Computed values

Crystal, Theory, Remark, Dielectric layer mass density [g cm⁻³], Electronic dielectric constant of the gate insulator
Ba0.8Ti0.2O1.2/GaN stack, r2SCAN, a learned potential made the glass, 4.785, 3.416
amorphous Hf2Y2O7 on 4H-SiC, r2SCAN, a learned potential made the glass, 7.04, 3.93
Hf2Y2O7/InGaAs2 stack, r2SCAN, a learned potential made the glass; this method failed its lab check, 7.044, 3.930
Al0.6Si0.4O0.38N0.88/GaSb stack, r2SCAN, a learned potential made the glass; this method failed its lab check, 2.814, 3.529